Simulation summary

tetragonal Ca4Sr15Ba [P4/mmm, no. 123] by r2SCAN meta-GGA -> unit-cell volume 1091 Å³, number of formula units Z 1
monoclinic Ba4B8TeO19 [Cc, no. 9] by r2SCAN meta-GGA -> unit-cell volume (128 atoms) 1464 Å³, volume per atom 11.44 Å³
Nb3Bi [Pm-3n] by r2SCAN meta-GGA -> unit-cell volume 153.4 Å³, number of atoms in the cell 8
cubic AlIrVLi [F-43m, no. 216] by HISS -> unit-cell volume (16 atoms) 206.1 Å³, volume per atom 12.88 Å³
trigonal Ga2Mg2Te5 [P-3m1, no. 164] by HSE06 hybrid DFT -> unit-cell volume 279.9 Å³, number of formula units Z 1, volume per atom 31.10 Å³
MgIn4Te4 [P-3m1] by r2SCAN+rVV10 -> unit-cell volume (9 atoms) 261.8 Å³, volume per atom 29.09 Å³
hexagonal InSr3N3 [P63/m, no. 176] by PET-OMat-S+D3(BJ) (machine-learned potential) -> unit-cell volume (14 atoms) 284.1 Å³, volume per atom 20.30 Å³
orthorhombic NiO [Cmc21, no. 36] by DFT (PBE) -> unit-cell volume (Z = 4) 87.25 Å³
cubic CdNiEr4 [F-43m, no. 216] by DFT (PBE) -> unit-cell volume (96 atoms) 2383 Å³
cubic Sn [Pm-3m, no. 221] by DFT (PBE) -> unit-cell volume (1 atom) 29.47 Å³
monoclinic Zr5S4Se6 [C2/m, no. 12] by rev-vdW-DF2 -> unit-cell volume 723.1 Å³, number of formula units Z 2
monoclinic Pb4SnSeTe4 [C2/m, no. 12] by HSE06 hybrid DFT -> unit-cell volume (20 atoms) 659.8 Å³
hexagonal Ni2Sc6Ge [P-62m, no. 189] by r2SCAN meta-GGA -> unit-cell volume (Z = 1) 176.0 Å³, volume per atom 19.55 Å³
AlTi2N MAX phase by r2SCAN meta-GGA -> unit-cell volume 104.5 Å³, number of atoms in the cell 8
monoclinic NiY [P21/m, no. 11] by N12 -> unit-cell volume 78.32 Å³, number of formula units Z 2
tetragonal LuNaO2 [I41/amd, no. 141] by DFT (PBE) -> unit-cell volume (Z = 4) 206.4 Å³
rhombohedral MnRbP3O9 [R3, no. 146] by PBE+U -> unit-cell volume (hexagonal axes, 42 atoms) 715.3 Å³, volume per atom 17.03 Å³
monoclinic MoGd2O5 [P2/m, no. 10] by r2SCAN meta-GGA -> unit-cell volume (32 atoms) 438.1 Å³
tetragonal In2CuPS2 [I-4m2, no. 119] by r2SCAN meta-GGA -> unit-cell volume 272.5 Å³, number of atoms in the cell 12
trigonal ZrSn2S4Te2 [P-3m1, no. 164] by r2SCAN+rVV10 -> unit-cell volume 234.2 Å³, number of formula units Z 1
fluorite-type TiH2 by r2SCAN meta-GGA -> unit-cell volume (Z = 4) 85.43 Å³
Pt2Ga2Al [P-3m1] by r2SCAN meta-GGA -> unit-cell volume (Z = 1) 80.80 Å³, volume per atom 16.16 Å³
orthorhombic ZnLi2GeS4 [Pmn21, no. 31] by r2SCAN meta-GGA -> unit-cell volume 318.6 Å³, number of atoms in the cell 16, volume per atom 19.91 Å³
orthorhombic NiLiSi2 [Cmcm, no. 63] by DFT (PBE) -> unit-cell volume (16 atoms) 209.1 Å³
tetragonal Mn2UN [P4/nmm, no. 129] by r2SCAN+rVV10 -> unit-cell volume 120.1 Å³, number of formula units Z 2
hexagonal PbTi4SiN2 [P-6m2, no. 187] by BEEF-vdW -> unit-cell volume 111.7 Å³, number of formula units Z 1
α-quartz SiO2 [P3221] by DFT (PBE) -> unit-cell volume 120.3 Å³, number of atoms in the cell 9
rhombohedral MgFr4P2 [R-3m, no. 166] by r2SCAN+SOC -> unit-cell volume (hexagonal axes, Z = 3) 1012 Å³, volume per atom 48.18 Å³
NiAs-type MgTe [P63/mmc, no. 194] by r2SCAN+rVV10 -> unit-cell volume (Z = 2) 104.1 Å³
CoIrNi2Cu8 [I4/mmm] by SevenNet-l3i5 (machine-learned potential) -> unit-cell volume (Z = 2) 283.5 Å³, volume per atom 11.81 Å³
trigonal Bi2SrS6 [P-31m, no. 162] by DFT (PBEsol) -> unit-cell volume (9 atoms) 245.9 Å³
monoclinic PdIrMo [P2/m, no. 10] by r2SCAN meta-GGA -> unit-cell volume 177.7 Å³, number of formula units Z 4